DFT results

Pb3TiO5 in P21, electrons | HSE06 + spin-orbit coupling | Seebeck coefficient at 900 K and a carrier concentration of 1e+18 cm⁻³ -722 μV K⁻¹ | Seebeck coefficient at 900 K and a carrier concentration of 1e+19 cm⁻³ -524 μV K⁻¹ | Seebeck coefficient at 900 K and a carrier concentration of 1e+20 cm⁻³ -326 μV K⁻¹ | Seebeck coefficient at 900 K and a carrier concentration of 1e+21 cm⁻³ -131 μV K⁻¹